crystal, functional, unit cell volume [Å³], number of formula units Z, volume per atom [Å³]
α-BaCu2Se2, r²SCAN+rVV10, 426.8, 4, 21.34